{"formula": "Ca5Mg", "sg": "P-6m2, no. 187", "case": "(11-20) surface, film thickness 5.7 Å", "xc": "r2SCAN+D3(BJ)-ATM", "vacuum work function [eV]": 2.83}
{"formula": "Sr2RhCu", "sg": "R3m, no. 160", "xc": "r2SCAN+rVV10", "width of the hyperbolic frequency range [eV]": 0.00, "mean ε2 over 800–2500 nm (interband only, no Drude term)": 27}
{"formula": "BaCaVO(PO4)2", "sg": "P21/c, no. 14", "xc": "r2SCAN+U", "electron effective mass me* along the b direction [m₀]": 15, "electron effective mass along a [m₀]": 24}
{"formula": "Cu(NH3)2Br", "sg": "C2/c, no. 15", "case": "n-type conduction", "xc": "HSE06 with spin–orbit coupling", "peak thermoelectric power factor per relaxation time at 300 K [×10¹⁰ W/(m K² s)]": 3.0, "peak thermoelectric power factor per relaxation time at 600 K [×10¹⁰ W/(m K² s)]": 8.2, "peak thermoelectric power factor per relaxation time at 900 K [×10¹⁰ W/(m K² s)]": 15}
{"formula": "ScHfRuIr", "sg": "F-43m, no. 216", "xc": "r²SCAN", "Drude plasma energy ħΩ_p [eV]": 2.80, "root mean square (RMS) electron velocity on the Fermi surface [×10⁵ m/s]": 4.88, "ρ·λ [×10⁻¹⁶ Ω m²]": 34.2}
{"formula": "Pm-3m NiAl (110) grown on C2/m Ga2O3 (100)", "xc": "r2SCAN+rVV10", "remark": "this method failed a lab check: work of separation", "work of separation [J/m^2]": 1.00}
{"formula": "TaW2Mo2", "sg": "I4/mmm, no. 139", "xc": "PBEsol", "N(E) within ~0.2 eV of EF [states/eV per atom]": 0.377, "shear modulus (VRH average) [GPa]": 130.9, "Hill-averaged Young's modulus [GPa]": 340.1, "elastic modulus C11 [GPa]": 493.1, "elastic modulus C12 [GPa]": 179.2, "elastic modulus C13 [GPa]": 179.8}
{"formula": "GdRuO3", "sg": "Cmcm, no. 63", "xc": "r²SCAN", "enthalpy of formation [eV/atom]": -2.38}
{"formula": "Im-3m Ta (110) grown on P63mc GaN (11-20), coincidence cell 2", "xc": "r2SCAN+rVV10", "remark": "this method failed a lab check: work of separation", "work of separation [J/m^2]": 3.14}
{"formula": "ordered Sr0.5Ca0.5Te2", "sg": "P4/nbm, no. 125", "case": "at a temperature of 300 K", "xc": "r2SCAN+rVV10", "ω at 50% κph accumulation (100 nm grains) [cm⁻¹]": 46, "ω at 90% κph accumulation (100 nm grains) [cm⁻¹]": 85}
{"formula": "Mg2Be6Te7Se", "sg": "P-4m2", "case": "interstitial H", "xc": "the study of a defect (r2SCAN+rVV10, against HSE06's band edges, with one trapped carrier's self-interaction removed)", "defect formation energy at mid-gap under the most favorable growth conditions [eV]": 1.02}
{"formula": "BaPt", "sg": "Cmcm", "xc": "r²SCAN", "elastic constant C11 [GPa]": 66.2, "elastic constant C12 [GPa]": 34.2, "elastic constant C13 [GPa]": 34.9, "elastic constant C22 [GPa]": 66.3, "elastic constant C23 [GPa]": 40.3, "elastic constant C33 [GPa]": 68.4}
{"formula": "LaAgMg5", "sg": "P4/mmm, no. 123", "xc": "r²SCAN", "remark": "doubtful", "cell volume per atom [Å3/atom]": 25.6}
{"formula": "EuIrSiN", "sg": "P4/nmm, no. 129", "xc": "r²SCAN", "total magnetic moment per atom [μB per atom]": 0.00}
{"formula": "Fm-3m CoSi2(110) on I-42d CuAlS2(110)", "xc": "r2SCAN+rVV10 with HSE06 band edges", "remark": "this method failed a lab check: a barrier's change between two metals on one substrate", "n-type Schottky barrier [eV]": 1.79, "p-type Schottky barrier [eV]": 1.34}
{"formula": "YNiSb", "sg": "F-43m", "xc": "r²SCAN", "per-axis rms displacement of Y atoms from equilibrium at 298 K [angstrom]": 0.072, "per-axis rms displacement of Ni atoms from equilibrium at 298 K [angstrom]": 0.084, "per-axis rms displacement of Sb atoms from equilibrium at 298 K [angstrom]": 0.070}
{"formula": "NASICON lithium titanium phosphate", "xc": "r²SCAN", "average phonon frequency of the Li atoms [cm⁻¹]": 186, "average phonon frequency of the Ti atoms [cm⁻¹]": 329, "average phonon frequency of the P atoms [cm⁻¹]": 643, "average phonon frequency of the O atoms [cm⁻¹]": 507}
{"formula": "InCrTe2", "sg": "P-3m1", "xc": "r2SCAN+rVV10", "mean In Bader volume [Å3]": 27.6, "mean Cr Bader volume [Å3]": 12.7, "mean Te Bader volume [Å3]": 34.9}
{"formula": "KNbTe2", "sg": "P63/mmc", "xc": "PET-OMat-S+D3(BJ) (machine-learned potential)", "enthalpy of formation [eV/atom]": -0.68}
{"formula": "Sr3Mg2As4", "sg": "C2/m, no. 12", "xc": "r2SCAN+rVV10", "abs. cross section per particle volume (small sphere in water, 400–700 nm) [μm²/μm³]": 3.8, "abs. cross section per particle volume (small sphere in water, 700–1350 nm) [μm²/μm³]": 0.77}
{"formula": "NaCrO2 (sodium chromite)", "sg": "P63/mmc, no. 194", "xc": "r2SCAN+U", "highest magnetic moment on any atom [μ_B]": 2.44, "saturation magnetization [T]": 0.00, "energy of the lowest non-ferromagnetic order relative to the ferromagnetic state [meV per magnetic atom]": -22}
{"formula": "CaMnSe2", "sg": "P3m1, no. 156", "xc": "r2SCAN+rVV10", "cell volume per atom [Å3/atom]": 25.8}
{"formula": "Ba(OH)2 (barium hydroxide)", "sg": "P21/c, no. 14", "case": "n-type conduction", "xc": "r2SCAN with spin–orbit coupling", "Seebeck coefficient at 300 K and a carrier concentration of 1e+18 cm⁻³ [μV/K]": -388, "Seebeck coefficient at 300 K and a carrier concentration of 1e+19 cm⁻³ [μV/K]": -199, "Seebeck coefficient at 300 K and a carrier concentration of 1e+20 cm⁻³ [μV/K]": -61}
{"formula": "BaCr2As2", "sg": "I4/mmm, no. 139", "case": "(1 0 7) surface", "xc": "PBEsol", "vacuum work function [eV]": 3.18}